First-principles data

Al1 Ce3 S7 Zn1 (space group P6₃, No. 173) by DFT (r2SCAN) → quadrupole coupling size (Al) 1.31 MHz, highest NQR line (Al) 0.394 MHz
O4 Ra1 W1 (space group I4₁/a, No. 88) by DFT (r2SCAN) → quadrupole coupling size (O) 1.01 MHz, highest NQR line (O) 0.295 MHz